Computed values

With DFT-r2SCAN, we obtain for monoclinic O8 P2 Pu1 Yb1 (C2, monoclinic) a theoretical energy gap for the semiconducting spin direction of 3.52 eV.
With DFT-r2SCAN, we obtain for rhombohedral Ba₃Tc₂O₉ (barium technetium oxide) (R3̄m, rhombohedral) a theoretical energy gap for the semiconducting spin direction of 1.99 eV.
With r2SCAN+rVV10, we obtain for rhombohedral K₄YU₃S₈ (potassium yttrium uranium sulfide) (R3̄m, rhombohedral) a theoretical energy gap for the semiconducting spin direction of 3.15 eV.
Calculations on monoclinic Ac₅Zr₂O₁₂ (actinium zirconium oxide) (C2/m, monoclinic) with DFT-r2SCAN yield a theoretical energy gap for the semiconducting spin direction of 4.51 eV.